{"compound": "PdFe", "space_group": "P-3m1, #164", "method": "GGA-PBEsol", "conventional cell volume (4 atoms) [Å³]": 53.07}
{"compound": "Nb5Sn", "space_group": "Cmmm, #65", "method": "r2SCAN meta-GGA", "conventional cell volume [Å³]": 222.2, "number of atoms in the cell": 12}
{"compound": "Hf2N2S", "space_group": "P6_3/mmc, #194", "method": "GGA-PBEsol", "conventional cell volume [Å³]": 138.4, "number of formula units Z": 2, "volume per atom [Å³]": 13.84}
{"compound": "Ta4SiSe8", "space_group": "F-43m, #216", "method": "r2SCAN meta-GGA", "conventional cell volume [Å³]": 1125, "number of formula units Z": 4}
{"compound": "TiCuGeAs", "space_group": "P4/nmm, #129", "method": "GGA-PBE", "conventional cell volume [Å³]": 123.5, "number of atoms in the cell": 8}
{"compound": "MgCdSn2P4", "space_group": "I-4, #82", "method": "optB88-vdW", "conventional cell volume [Å³]": 420.7, "number of formula units Z": 2}
{"compound": "YAg4Sn3Te8", "space_group": "R-3m, #166", "method": "r2SCAN meta-GGA", "conventional cell volume (hexagonal axes, 48 atoms) [Å³]": 1356, "volume per atom [Å³]": 28.26}
{"compound": "MnMoN", "space_group": "Pmn2_1, #31", "method": "r2SCAN meta-GGA", "conventional cell volume [Å³]": 69.06, "number of atoms in the cell": 6}
{"compound": "HfMoSe2Te2", "space_group": "P-6m2", "method": "rev-vdW-DF2", "conventional cell volume [Å³]": 147.1, "number of atoms in the cell": 6}
{"compound": "Mn3PtN", "space_group": "P-4m2, #115", "method": "SevenNet-0 (machine-learned potential)", "remark": "doubtful", "conventional cell volume [Å³]": 61.47, "number of formula units Z": 1, "volume per atom [Å³]": 12.29}
{"compound": "Li6NpO6", "space_group": "R-3m, #166", "method": "r2SCAN meta-GGA", "conventional cell volume (hexagonal axes, Z = 3) [Å³]": 440.3}
{"compound": "CsGa2I7", "space_group": "C2", "method": "r2SCAN+rVV10", "conventional cell volume [Å³]": 843.4, "number of formula units Z": 2}
{"compound": "Zn2As2O7", "space_group": "C2/m, #12", "method": "vdW-DF2", "conventional cell volume [Å³]": 288.5, "number of atoms in the cell": 22}
{"compound": "Cs3TeO4F", "space_group": "P-43m, #215", "method": "r2SCAN meta-GGA", "conventional cell volume [Å³]": 236.1, "number of atoms in the cell": 9}
{"compound": "CS14", "space_group": "R-3m, #166", "method": "PET-OMAD-S+D3(BJ) (machine-learned potential)", "conventional cell volume (hexagonal axes) [Å³]": 1016, "number of formula units Z": 3, "volume per atom [Å³]": 22.58}
{"compound": "Li2LaPrO2Te2", "space_group": "P4mm, #99", "method": "r2SCAN meta-GGA", "conventional cell volume [Å³]": 172.0, "number of atoms in the cell": 8}